Calculated properties

At the HISS level, Mo1 Si1 Ti1 in #129 shows a cell volume V (6 atoms) of 90.63 Å³.
At the PET-MAD-S 1.6 (machine-learned potential) level, Al1 Mg4 Sn1 in #123 shows a unit-cell volume of 150.4 Å³ and a number of formula units Z of 1.
At the r2SCAN+rVV10 level, Mo1 O36 W11 in #1 shows a unit-cell volume (48 atoms) of 611.0 Å³.
According to DFT (PBEsol), Au1 Cu4 Hf1 in #216 has a unit cell volume (24 atoms) of 322.2 Å³.
At the DFT (PBEsol) level, Nb2CSb MAX phase in P63/mmc shows a conventional cell volume (8 atoms) of 124.1 Å³.
According to HISS, Mn1 Nb1 O7 Sc2 in #8 has a unit cell volume of 294.2 Å³, a number of formula units Z of 2 and a volume per atom of 13.37 Å³.
According to r2SCAN+D4, Bi1 Sb1 in #160 has a unit cell volume (hexagonal axes, Z = 3) of 200.6 Å³.
At the DFT (PBE) level, Al1 As1 Ga1 Sb1 in #160 shows a conventional cell volume (hexagonal axes) of 324.3 Å³, a number of atoms in the cell of 12 and a volume per atom of 27.02 Å³.
At the DFT (PBEsol) level, AuCuSn2 in P-3m1 shows a volume of the conventional unit cell of 82.34 Å³, a number of atoms in the cell of 4 and a volume per atom of 20.59 Å³.
According to rVV10, Zr2NbSnS8 in P2/m has a unit-cell volume (Z = 1) of 270.6 Å³.
According to DFT-LDA, TiMnCo2 in P4/mmm has a unit-cell volume of 45.55 Å³ and a number of atoms in the cell of 4.
At the HSE06 hybrid DFT level, C1 Hf3 N3 Ti1 in #221 shows a unit cell volume (8 atoms) of 90.69 Å³.
At the HSE06 hybrid DFT level, Al2 Cd1 In2 O8 Zn1 in #8 shows a cell volume of 326.5 Å³ and a number of formula units Z of 2.
At the PET-OMat-S+D3(BJ) (machine-learned potential) level, antifluorite Na2O shows a unit cell volume (12 atoms) of 165.3 Å³.
According to r2SCAN+rVV10, La2WTe6O18 in P3c1 has a conventional cell volume of 805.1 Å³, a number of formula units Z of 2 and a volume per atom of 14.91 Å³.
At the r2SCAN meta-GGA level, Nb1 O6 Sc1 Sr2 in #123 shows a cell volume V of 133.7 Å³, a number of atoms in the cell of 10 and a volume per atom of 13.37 Å³.